When trigonal CsKAg₂Te₂ (P3̄m1, No. 164) is calculated with HSE06 hybrid DFT, the lattice constant a is 4.828 Å, the lattice constant c is 10.50 Å, the density is 5.035 g/cm³ and the mean distance to the nearest neighbour is 3.132 Å. We ran r2SCAN meta-GGA on Y3ZnGa2 (I4/mmm) (-3% biaxial strain in the (001) plane) and found that its lattice constant a is 4.884 Å, its lattice constant c is 22.24 Å, its density is 5.904 g/cm³, its mean distance to the nearest neighbour is 3.051 Å, its shortest distance from Y to its first shell of neighbours is 3.040 Å and its longest distance from Y to its first shell of neighbours is 3.091 Å. We ran r2SCAN+rVV10 on monoclinic ordered SnS₀.₄Se₁.₆ (C2/m, No. 12) and found that its lattice constant a is 14.07 Å, its lattice constant b is 3.797 Å, its lattice constant c is 14.50 Å, its density is 5.532 g/cm³, its mean distance to the nearest neighbour is 2.660 Å and its β of the conventional cell is 92.80 °. We ran DFT (PBEsol) on Mn2FeGe (P4/mmm) and found that its lattice constant a is 3.627 Å, its lattice constant c is 3.539 Å, its density is 8.503 g/cm³ and its mean distance to the nearest neighbour is 2.534 Å. We ran r2SCAN meta-GGA on Cu5Ge (P2/m) and found that its lattice constant a is 3.677 Å, its lattice constant b is 3.692 Å, its lattice constant c is 5.629 Å, its density is 8.973 g/cm³, its mean distance to the nearest neighbour is 2.534 Å and its mean distance from Ge to its 12 nearest neighbours is 2.580 Å. We ran r2SCAN meta-GGA on rhombohedral CsBrF₂ (R3̄m, No. 166) ((0001) biaxial strain, ε = +0.75%) and found that its lattice constant a is 5.742 Å, its lattice constant c is 10.04 Å, its density is 4.358 g/cm³, its mean distance to the nearest neighbour is 2.240 Å, its shortest distance from Br to its first shell of neighbours is 1.969 Å and its longest distance from Br to its first shell of neighbours is 1.969 Å. We ran r2SCAN meta-GGA on tetragonal Rb₂CdF₂Cl₂ (I4/mmm, No. 139) (at p = 3 GPa) and found that its lattice constant a is 4.485 Å, its lattice constant c is 15.25 Å, its density is 4.246 g/cm³, its mean distance to the nearest neighbour is 2.532 Å, its shortest distance from Cd to its first shell of neighbours is 2.243 Å and its longest distance from Cd to its first shell of neighbours is 2.541 Å. When tetragonal Np₂Pd₂In (P4/mbm, No. 127) is calculated with DFT (PBEsol) (remark: not the ground state), the lattice constant a is 7.502 Å, the lattice constant c is 3.776 Å, the density is 12.53 g/cm³ and the mean distance to the nearest neighbour is 2.835 Å. We ran r2SCAN meta-GGA on tetragonal Hf₅Te₄ (I4/m, No. 87) and found that its lattice constant a is 10.70 Å, its lattice constant c is 3.787 Å, its density is 10.74 g/cm³, its mean distance to the nearest neighbour is 2.923 Å, its shortest distance from Hf to its first shell of neighbours is 2.902 Å and its longest distance from Hf to its first shell of neighbours is 3.787 Å. We ran HSE06 hybrid DFT on Rb2HfClBr5 (I4mm) and found that its lattice constant a is 7.672 Å, its lattice constant c is 10.71 Å, its density is 4.132 g/cm³ and its mean distance to the nearest neighbour is 2.834 Å. When hexagonal YMnO₃ (yttrium manganite) (P6₃cm, No. 185) is calculated with vdW-DF3-opt2, the lattice constant a is 6.090 Å and the lattice constant c is 11.468 Å. Measurements on it find a = 6.139, c = 11.39 Å (hexagonal). When In3Sb2As (I4/mmm) (-0.8% uniaxial strain along [110]) is calculated with r2SCAN meta-GGA, the lattice constant a is 4.209 Å, the lattice constant c is 17.91 Å, the density is 6.937 g/cm³, the mean distance to the nearest neighbour is 2.890 Å, the shortest distance from In to its first shell of neighbours is 2.815 Å and the longest distance from In to its first shell of neighbours is 3.139 Å.